Computed values

Q: What does PET-OMat-S (machine-learned potential) give for Nb2SC MAX phase in P63/mmc?
A: The volume of the unit cell (Z = 2) is 112.1 Å³ and the volume per atom is 14.01 Å³.

Q: What does SevenNet-0 (machine-learned potential) give for Ga2Al2Sb3P7 in Imm2?
A: The unit cell volume is 662.3 Å³ and the number of formula units Z is 2.

Task: estimate the DFT-PBEsol result for RuCuCo in Pmm2.
Answer: unit cell volume (6 atoms) 71.06 Å³

Q: What does vdW-DF2 give for Ga2AlNAs2 in P3m1?
A: The volume of the unit cell (Z = 2) is 252.9 Å³.

Task: estimate the DFT-r2SCAN result for Cs2RuO3 in P-62c.
Answer: unit cell volume 330.5 Å³, number of atoms in the cell 12 and volume per atom 27.54 Å³

Q: What does SevenNet-0 (machine-learned potential) give for CoNiGeSi in Pmm2?
A: The volume of the conventional unit cell (Z = 1) is 49.02 Å³.

Task: estimate the SevenNet-l3i5+D3(BJ) (machine-learned potential) result for Li5AgO4 in C2/m.
Answer: volume of the conventional unit cell 202.7 Å³ and number of atoms in the cell 20

Task: estimate the DFT-r2SCAN result for ZrZnGa2 in P4/mmm.
Answer: unit cell volume (4 atoms) 66.12 Å³ and volume per atom 16.53 Å³

Task: estimate the DFT (LDA) result for CsErZnSe3 in Cmcm.
Answer: unit cell volume 656.4 Å³, number of formula units Z 4 and volume per atom 27.35 Å³

Task: estimate the DFT-r2SCAN result for Ni11Fe4S16 in P3m1.
Answer: unit-cell volume (Z = 1) 453.8 Å³ and volume per atom 14.64 Å³

Task: estimate the PET-OMat-S (machine-learned potential) result for NbRu4Al in F-43m.
Answer: unit cell volume 369.7 Å³ and number of formula units Z 4

Q: What does PET-OMAD-S (machine-learned potential) give for KAlTe2 in I4/mcm?
A: The unit cell volume (16 atoms) is 496.9 Å³ and the volume per atom is 31.06 Å³.

Q: What does MACE-MPA-0 (machine-learned potential) give for FeMnPtNi in Pmmm?
A: The unit cell volume (Z = 1) is 52.45 Å³ and the volume per atom is 13.11 Å³.

Q: What does PET-OMat-S (machine-learned potential) give for Sc3AgZn8 in P3m1?
A: The unit cell volume (Z = 1) is 200.4 Å³.

Task: estimate the revPBE result for CaSrTi2O6 in Amm2.
Answer: volume of the unit cell (20 atoms) 245.8 Å³ and volume per atom 12.29 Å³

Q: What does DFT-r2SCAN give for Co2NiB2 in Cmmm?
A: The cell volume is 84.00 Å³ and the number of atoms in the cell is 10.

Q: What does DFT-PBE give for V6GaSi in Pm-3?
A: The cell volume V (Z = 1) is 107.5 Å³.

Q: What does r2SCAN+U give for Er2Co(SO4)2(TeO3)2 in P-1?
A: The volume of the unit cell is 281.0 Å³ and the number of atoms in the cell is 21.

Task: estimate the DFT-r2SCAN result for HfZrSn4 in Amm2.
Answer: volume of the unit cell 275.0 Å³ and number of formula units Z 2

Q: What does DFT-PBEsol give for MnCoPtNi6 in Cm?
A: The conventional cell volume (18 atoms) is 201.2 Å³.

Q: What does DFT-HSE06 give for Cd5SSe4 in I-4?
A: The unit cell volume (20 atoms) is 565.0 Å³.

Task: estimate the DFT-r2SCAN result for SrPdP in Amm2.
Answer: cell volume (6 atoms) 132.2 Å³

Task: estimate the MACE-MPA-0 (machine-learned potential) result for V6IrAu in Pm-3.
Answer: unit cell volume (Z = 1) 111.9 Å³

Task: estimate the DFT-r2SCAN result for TbZnAsO in P4/nmm.
Answer: unit-cell volume (Z = 2) 138.1 Å³